crystal, functional, work of separation [J/m²], W_ad (capped at 2γ_metal) [J/m²], wetting angle [deg], interlayer distance at the interface [Å]
Pt3Sn(111)/CrB-type VB(111) interface, r2SCAN+rVV10, 3.84, 3.42, 0, 1.75